| Formula | Space group | Theory | Result |
|---|---|---|---|
| tetragonal LuBi₂O₄Cl | P4/mmm | PBE | unit-cell volume 135.8 Å³; number of atoms in the cell 8 |
| monoclinic Al₃Tl₂P₃S₃ | Pm | PET-OMAD-S+D3(BJ) (machine-learned potential) | unit cell volume 247.2 Å³; number of formula units Z 1 |
| orthorhombic ZrVMo | Imma | PBEsol | unit cell volume (12 atoms) 202.4 Å³; volume per atom 16.87 Å³ |
| NaPbIrH6 | P3m1 | r2SCAN | volume of the unit cell 106.1 Å³; number of atoms in the cell 9 |
| tetragonal LaIrSbO | P4/nmm | SevenNet-l3i5 (machine-learned potential) | conventional cell volume 167.5 Å³; number of formula units Z 2; volume per atom 20.93 Å³ |
| hexagonal KZnSb | P6₃mc | PET-OMat-S (machine-learned potential) | cell volume V 218.0 Å³; number of formula units Z 2 |
| rhombohedral Sr₃CaSi₈ | R32 | r2SCAN | conventional cell volume (hexagonal axes) 822.9 Å³; number of formula units Z 3; volume per atom 22.86 Å³ |
| triclinic Sb₄Se₃Te₃ | P-1 | PBEsol | unit cell volume 288.6 Å³; number of formula units Z 1 |
| tetragonal HfZrCo₂Ni₂Zn₂ | P-4m2 | PBEsol | unit cell volume 106.4 Å³; number of formula units Z 1 |
| orthorhombic TaVP | Pnma | r2SCAN | unit-cell volume (12 atoms) 165.5 Å³ |
| monoclinic KPdTlP₂ | P2₁/m | r2SCAN+rVV10 | unit cell volume (Z = 2) 250.4 Å³ |
| orthorhombic K₅RhO₄F₂ | Amm2 | r2SCAN | cell volume 462.2 Å³; number of formula units Z 2 |
| orthorhombic K₃GaSb₂ | Ibam | r2SCAN+rVV10 | volume of the unit cell (24 atoms) 891.4 Å³; volume per atom 37.14 Å³ |
| trigonal Bi₂Cd₂Se₅ | P-3m1 | r2SCAN+rVV10 | unit cell volume (9 atoms) 259.4 Å³; volume per atom 28.82 Å³ |
| RuCoPtAg | Pmmm | MACE-MPA-0 (machine-learned potential) | unit cell volume (Z = 1) 58.12 Å³; volume per atom 14.53 Å³ |
| rhombohedral ScB₄N₅ | R3m | PBEsol | unit-cell volume (hexagonal axes) 214.9 Å³; number of formula units Z 3 |